## Fe3O4F2 (C2/m)
r2SCAN+U results
shortest Fe–O bond length: 1.85 Å
shortest Fe–F bond length: 1.99 Å

## Sm5Ru2 (C2/c, monoclinic)
r2SCAN results
plasma frequency: 2.04 eV
RMS Fermi velocity: 2.33 ×10⁵ m/s
ρ0 × λ: 29.8 ×10⁻¹⁶ Ω m²
minimum plasma frequency: 1.89 eV
maximum plasma energy ħω_p: 2.11 eV
product of bulk resistivity and mean free path (ρ0λ) along the optimal axis: 28.1 ×10⁻¹⁶ Ω m²

## CsRbLi2Te2 (P4mm, tetragonal)
r2SCAN results
theoretical density: 3.933 g cm⁻³
avg. NN distance rNN: 3.173 Å
a-axis lattice constant: 5.011 Å
unit-cell parameter c: 8.196 Å
mean Te-site bond distance (CN = 4): 2.904 Å

## ZnAl2SeS3 (P1, triclinic), at 300 K
r2SCAN results
frequency below which phonons contribute 50% of κL in 100 nm grains: 63 cm⁻¹
frequency below which phonons contribute 90% of κL in 100 nm grains: 125 cm⁻¹

## Y6AlGaSe4 (C2/m, monoclinic), +1.5% biaxial strain in the (001) plane
HSE06 results
computed energy band gap: 0.0 eV

## La2PbI2 (C2/m)
r2SCAN+D3(BJ) results
atomic volume: 41 Å³/atom

## Li3CuTe2 (P-4m2, tetragonal)
r2SCAN+rVV10 results
theoretical density: 4.46 g cm⁻³
decomposition energy (negative if stable): 58 meV/atom
E_coh per atom: 3.18 eV atom⁻¹

## Cu3MgRh2O6 (C2/m, monoclinic)
r2SCAN results
remark: the magnetic order is undecided
max. atomic moment: 0.11 μB
Js: 0.06 T
Fermi-level spin polarization magnitude: 45 %
ferromagnetic stabilization energy relative to the lowest competing magnetic order: 1 meV per magnetic atom